With HSE06, we obtain for Sr2Pt3Si [No. 25] a calculated band-gap energy of 0.0 eV. With HSE06, we obtain for ScCuSn [P-62m] a calculated band-gap energy of 0.0 eV. With r2SCAN, we obtain for Re2Fe [No. 139] a calculated band-gap energy of 0.0 eV. With r2SCAN, we obtain for MnNbPdSe4 [No. 8] a calculated band-gap energy of 0.0 eV. Calculations on hafnium oxysulfide [No. 62] with HSE06 yield a calculated band-gap energy of 3.4 eV. Calculations on SrNiCuSi [No. 164] with r2SCAN yield a calculated band-gap energy of 0.0 eV. With PBEsol, we obtain for TaWMo2As4 [Amm2] a calculated band-gap energy of 0.0 eV. With HSE06, we obtain for Rb2K2Hg2O [C2/m] a calculated band-gap energy of 0.0 eV.